[HSE06] Cu3(SeO3)2I2 (space group C2/m, no. 12): computed least direct gap = 2.31 eV, computed band gap with spin-orbit coupling = 2.02 eV
[HSE06] K2AgIrCl6 (space group R-3, no. 148): computed least direct gap = 2.58 eV, computed band gap with spin-orbit coupling = 2.48 eV, computed least direct gap with spin-orbit coupling = 2.48 eV
[HSE06] C7H6N6O2 (space group P-1): computed least direct gap = 3.08 eV, computed band gap with spin-orbit coupling = 3.03 eV
[HSE06] HgNpO2(TeO3)2 (space group C2/m, no. 12): computed least direct gap = 3.64 eV
[HSE06] Y2O2(O2) (space group C2/m, no. 12): computed least direct gap = 5.96 eV, computed band gap with spin-orbit coupling = 5.80 eV
[GW (G0W0 from r2SCAN)] In3TaO7 (space group P-1, no. 2): computed least direct gap = 3.31 eV, quasiparticle weight at valence top = 0.75, quasiparticle weight at conduction bottom = 0.82, computed band gap with spin-orbit coupling = 3.24 eV, computed least direct gap with spin-orbit coupling = 3.30 eV
[HSE06] Rb2GdInO4 (space group P-3m1, no. 164): computed least direct gap = 3.50 eV
[HSE06] Ba2CdO2Br2 (space group C2/m): computed least direct gap = 4.92 eV, computed band gap with spin-orbit coupling = 4.76 eV
[HSE06] AgIn(SO4)2 (space group C2/m, no. 12): computed least direct gap = 4.77 eV, computed band gap with spin-orbit coupling = 4.43 eV, density = 3.97 g/cm³, energy above competing phases = 0 meV/atom
[HSE06] CaSb4Te7 (space group P-3m1): computed least direct gap = 0.61 eV
[r²SCAN] Na2GeP2 (space group Ibam, no. 72): computed least direct gap = 1.18 eV
[HSE06] NaAgRuF6 (space group P-31c, no. 163): computed least direct gap = 2.16 eV
[r²SCAN] Sr2ScSbO6 (space group I4/m, no. 87): computed least direct gap = 4.49 eV, computed band gap with spin-orbit coupling = 4.49 eV
[HSE06] K2U3O8(IO3)4 (space group P-1): computed least direct gap = 4.06 eV
[HSE06] Ba2CdAs2 (space group Cmc21, no. 36): computed least direct gap = 1.07 eV, computed band gap with spin-orbit coupling = 1.03 eV
[HSE06] Mg2Fe2Tc2O9 (space group P-3c1): computed least direct gap = 2.70 eV
[HSE06] ordered Mg0.25Cd0.75Te (space group P-43m, no. 215): computed least direct gap = 1.99 eV, computed band gap with spin-orbit coupling = 1.69 eV
[GW (G0W0 from r2SCAN)] CaHfN2 (space group R-3m, no. 166): computed least direct gap = 2.45 eV, quasiparticle weight at valence top = 0.76, quasiparticle weight at conduction bottom = 0.81, computed band gap with spin-orbit coupling = 1.58 eV, computed least direct gap with spin-orbit coupling = 2.36 eV
[HSE06] Hg2TeI2 (space group P213, no. 198): computed least direct gap = 2.46 eV
[HSE06] SrI2 (space group Pnma, no. 62): computed least direct gap = 4.77 eV
[HSE06] InRe4C14O14I3 (space group P-1): computed least direct gap = 2.83 eV, computed band gap with spin-orbit coupling = 2.67 eV
[HSE06] V7S8 (space group P-1, no. 2): computed least direct gap = 0.91 eV
[optB88-vdW] Cs2SO4 (space group Pnma): computed least direct gap = 5.39 eV
[HSE06] C22H15ClN2 (space group P-1, no. 2): computed least direct gap = 3.42 eV, computed band gap with spin-orbit coupling = 3.37 eV
[r2SCANh] CsK(ClO4)2 (space group R-3m): computed least direct gap = 7.75 eV, computed band gap with spin-orbit coupling = 7.74 eV, density = 3.00 g/cm³, energy above competing phases = 40 meV/atom
[HSE06] Rb2CaGeBr6 (space group Fm-3m, no. 225): computed least direct gap = 4.05 eV, computed band gap with spin-orbit coupling = 4.01 eV
[HSE06] KHoS2 (space group R-3m, no. 166) (remark: 4f levels left out): computed least direct gap = 4.03 eV
[HSE06] Al9Si2O16(BO3) (space group Cm): computed least direct gap = 6.92 eV, computed band gap with spin-orbit coupling = 6.80 eV
[HSE06] Ba2PtRhO6 (space group C2/m, no. 12): computed least direct gap = 0.33 eV
[HSE06] MnMoN2 (space group Pbcm, no. 57): computed least direct gap = 1.65 eV
[HSE06] K2CuFe2(SH)S3 (space group Aem2, no. 39): computed least direct gap = 2.55 eV
[HSE06] Ca2Ga2O5 (space group Pbca, no. 61): computed least direct gap = 4.94 eV